Hf3O3N2 [Cmcm, #63] by DFT (r2SCAN) → unit cell volume (32 atoms) 446.4 Å³